formula	symmetry	lab value	functional	remark	result
PtNiSr$_{3}$O$_{6}$	R$\bar{3}$c	-	r2SCAN+U	-	dE_g/dP 14.2 meV/GPa; calculated bandgap volume deformation potential α$_{V}$ -1.72 eV; calculated direct band gap deformation potential ∂E$_{g}$,dir/∂ln V -2.06 eV; normalized volume derivative of the magnetic moment, (V/M)(dM/dV) -0.01; bulk modulus −V(∂P/∂V) 121 GPa
PrOI (praseodymium oxyiodide)	P4/nmm	-	r2SCAN+rVV10	4f levels left out	dE_g/dP -15.5 meV/GPa; calculated bandgap volume deformation potential α$_{V}$ 0.39 eV; calculated direct band gap deformation potential ∂E$_{g}$,dir/∂ln V 3.03 eV; bulk modulus −V(∂P/∂V) 24.9 GPa
BaTiO$_{3}$ (barium titanate)	C222$_{1}$	BaTiO3 (P4mm): bulk modulus 161.92 GPa	DFT-r2SCAN	-	dE_g/dP -33.8 meV/GPa; calculated bandgap volume deformation potential α$_{V}$ 4.10 eV; calculated direct band gap deformation potential ∂E$_{g}$,dir/∂ln V 4.10 eV; bulk modulus −V(∂P/∂V) 121 GPa
PbS$_{3}$	P2$_{1}$/m	-	r2SCAN+rVV10	-	dE_g/dP -156 meV/GPa; calculated bandgap volume deformation potential α$_{V}$ 2.73 eV; calculated direct band gap deformation potential ∂E$_{g}$,dir/∂ln V 2.70 eV; bulk modulus −V(∂P/∂V) 17.5 GPa